Calculated properties

AgPbCdO₄ (Imma) by HSE06 hybrid DFT => theoretical E_gap 0.8 eV
ScFePt2 (P4/mmm) by r2SCAN meta-GGA (remark: metallic, and in good metals electrons carry most of the heat) => Pugh's ductility index (B/G) 2.36, compressional wave velocity 4.56 km/s, vt 2.37 km/s, average sound speed v_avg 2.66 km/s, Debye characteristic temperature 318 K, minimal lattice thermal conductivity (k_min) 0.84 W/mK
FeCo₇ (Fmmm) by r2SCAN meta-GGA => stiffness matrix element C11 379 GPa, stiffness matrix element C12 178 GPa, stiffness matrix element C13 70.6 GPa, stiffness matrix element C22 267 GPa, stiffness matrix element C23 172 GPa, stiffness matrix element C33 379 GPa
Sc₄CoAl₃ (P4/mmm) by r2SCAN meta-GGA => Sc 3d PDOS per atom integrated over occupied states 2.0, normalized first moment of the occupied Sc 3d projected density of states about EF -1.80 eV, Co 3d PDOS per atom integrated over occupied states 7.8, normalized first moment of the occupied Co 3d projected density of states about EF -2.15 eV, Al 3p PDOS per atom integrated over occupied states 2.4, normalized first moment of the occupied Al 3p projected density of states about EF -2.55 eV
ZrTaPt4 (C2/m) by r2SCAN meta-GGA => stiffness matrix element C11 365 GPa, stiffness matrix element C12 169 GPa, stiffness matrix element C13 163 GPa, stiffness matrix element C22 287 GPa, stiffness matrix element C23 211 GPa, stiffness matrix element C33 305 GPa
YBiSe₃ (P2₁/m) by r2SCAN+rVV10 => upper limit of the phonon spectrum 237 cm⁻¹, highest zone-center longitudinal optical phonon frequency 237 cm⁻¹, phonon band centre 120 cm⁻¹, equivalent Debye temperature for the first phonon frequency moment 230 K, width of the largest phonon bandgap 0 cm⁻¹, zero-point energy correction 22.3 meV/atom
AgIn₃ (P4/mmm) by r2SCAN meta-GGA => ΔEf 0.0 eV per atom
KLaSnSe₄ (P2₁) by r2SCAN+rVV10 => energy above the ground-state hull 20 meV/atom, E_coh 4.16 eV per atom, crystal density 4.66 g/cm³, formation energy E_f calculated with spin–orbit coupling (SOC) -1.384 eV per atom
C₁₄H₁₂Cl₂CuN₄S₂ (P2₁) by HSE06 hybrid DFT => theoretical E_gap 2.4 eV
Sc₇Au₃N₂ (Cmmm) by r2SCAN meta-GGA => reflection dip wavelength λ_dip 400 nm, reflectance at the dip 32 %
Ti₄Co₃Cu (Pmmm) by r2SCAN+SOC => orbital magnetic moment of copper with spins along the b axis 0.005 Bohr magnetons
CaScAs (I4/mmm) by r2SCAN meta-GGA => Sc NQCC (absolute value) 21.0 MHz, highest NQR transition frequency for Sc 4.38 MHz, arsenic electric field gradient (Vzz) -0.87 ×10²¹ V/m², As-site field-gradient asymmetry parameter 0.00, As NQCC (absolute value) 6.52 MHz, highest NQR transition frequency for As 3.26 MHz
Cu2CdSiTe2Se2 (Fmm2), at 600 K by r2SCAN+rVV10 => median phonon MFP for thermal transport 45 nm, v_median of heat-carrying phonons 1.9 km/s, median heat-carrier lifetime 21 ps
RbGeIO₆ (P312), hole carriers by HSE06+SOC (remark: The holes are so heavy that they may hop rather than move in bands, which the calculation assumes) => maximum power factor divided by relaxation time at 300 K 11 ×10¹⁰ W/(m K² s), maximum power factor divided by relaxation time at 600 K 9.7 ×10¹⁰ W/(m K² s), maximum power factor divided by relaxation time at 900 K 8.9 ×10¹⁰ W/(m K² s)
Ag₆SeSF₂ (P1) by r2SCAN meta-GGA => selenium electric field gradient (Vzz) 7.51 ×10²¹ V/m², Se-site field-gradient asymmetry parameter 0.80, sulfur electric field gradient (Vzz) -4.88 ×10²¹ V/m², S-site field-gradient asymmetry parameter 0.79, S NQCC (absolute value) 8.18 MHz, highest NQR transition frequency for S 4.50 MHz
orthorhombic LaInO₃ (Pnma), V(La) center by HSE06 hybrid DFT => (1+/3−) defect level above the top of the valence band 1.35 eV, (1+/3−) defect level below the bottom of the conduction band 2.95 eV
ordered Sb₂Se₀.₅S₀.₅ (P1̄) by rVV10 => bulk modulus K 19 GPa
α-SnS by HSE06+SOC => thermopower S (undoped, T = 600 K) -68 uV/K, thermopower S (undoped, T = 900 K) -57 uV/K
K₃MnIn₃Br₈ (R3̄m) by r2SCAN+U+rVV10 => Curie–Weiss θ -1.6 K
CoPd2O6 (P-31m) by r2SCAN+SOC => anisotropy constant K 0.28 MJ/m³, magnetic anisotropy ΔE 0.17 meV per magnetic atom
SnV₂WO₈ (Cmmm) by r2SCAN+U => W 5d PDOS per atom integrated over occupied states 2.9, normalized first moment of the occupied W 5d projected density of states about the VBM -6.38 eV, O 2p PDOS per atom integrated over occupied states 5.0, normalized first moment of the occupied O 2p projected density of states about the VBM -4.46 eV
half-Heusler ZrIrAs by r2SCAN meta-GGA => G-modulus 67.7 GPa, Young modulus 179 GPa, transverse contraction ratio 0.32, crystal density 10.4 g/cm³, bulk modulus (K) 170 GPa, universal anisotropy index A^U 0.10
AgPdO(PO₄) (P1̄) by r2SCAN meta-GGA => stiffness matrix element C11 211 GPa, stiffness matrix element C12 101 GPa, stiffness matrix element C13 78.7 GPa, stiffness matrix element C22 125 GPa, stiffness matrix element C23 71.3 GPa, stiffness matrix element C33 157 GPa
monoclinic ZrO₂, Cl(O)-Y(Zr) by HSE06 hybrid DFT (remark: the host may rearrange around Cl_O–Y_Zr(+2)) => metastable (3+/2+) defect level above the top of the valence band 0.17 eV, metastable (3+/2+) defect level below the bottom of the conduction band 5.03 eV, metastable (2+/1+) defect level above the top of the valence band 0.90 eV, metastable (2+/1+) defect level below the bottom of the conduction band 4.30 eV
Ti2WPd (Fm-3m) by DFT (PBEsol) => volume 15 A^3/atom
GaV₂O₆ (Cm) by r2SCAN+U => slope of Eg versus pressure -30.0 meV/GPa, theoretical hydrostatic deformation potential of the gap (dE_g/dlnV) 1.89 eV, theoretical volume deformation potential of the minimum direct band gap 1.50 eV, normalized volume derivative of the magnetic moment, (V/M)(dM/dV) 0.00, bulk modulus (K) 63.0 GPa
AgAuC2N2S2 (Pmn21) by DFT (PBEsol) (remark: doubtful: the cell and its end members may not have kept one structure) => enthalpy of mixing ΔH_mix from the Pnnm end members AgCNS and AuCNS 11.17 meV/atom
ordered SrCuSi₀.₅Ge₀.₅ (P6̄m2) by PBEsol+U => electronic density of states near the Fermi level (within about 0.2 eV) 0.746 states/eV per atom
cubic Y₂O₃, Ge(Y)-N(O) by PBE0 => association energy for (Ge(Y)–N(O))⁴⁺ formed from Ge(Y)¹⁺ + N(O)³⁺ (> 0 is attractive) 1.25 eV, association energy for (Ge(Y)–N(O))³⁺ formed from Ge(Y)¹⁺ + N(O)²⁺ (> 0 is attractive) 1.17 eV, association energy for (Ge(Y)–N(O))¹⁺ formed from Ge(Y)¹⁺ + N(O)⁰ (> 0 is attractive) 1.02 eV, association energy for (Ge(Y)–N(O))⁰ formed from Ge(Y)¹⁺ + N(O)¹⁻ (> 0 is attractive) 1.37 eV, association energy for (Ge(Y)–N(O))²⁻ formed from Ge(Y)¹⁻ + N(O)¹⁻ (> 0 is attractive) 0.46 eV
CuGaAl (F4̄3m) by r2SCAN, for the best-conducting or the mean polarisation (remark: above a zero of ε1 at 1.97 eV that is too damped to count) => lowest plasmon energy (best-conducting or mean polarization) 15.02 eV
Hf₃GaC (Cmcm), Mn(Hf) center (14-fold site), 16.7% Mn-doped by DFT (PBEsol) => electronic density of states near the Fermi level (within about 0.4 eV) 0.585 states/eV per atom, spin polarisation near the Fermi level -15.30 %, total magnetization of the cell 2.103 Bohr magnetons, highest spin moment of any atom 2.287 Bohr magnetons
K₃RuO₄F (I4/mcm), Mössbauer hyperfine parameters of 99Ru by r2SCAN meta-GGA => Ru Mössbauer isomer shift with respect to ruthenium metal 0.47 mm/s, eQV_zz(Ru) -0.28 mm/s, ruthenium electric field gradient (Vzz) -3.63 ×10²¹ V/m², Ru-site field-gradient asymmetry parameter 0.00